{"compound": "SnZn4SSe4", "space_group": "R3m", "method": "hybrid DFT (HSE06)", "remark": "doubtful: it includes the strain energy of another functional's geometry", "energy of formation [eV per atom]": -0.5}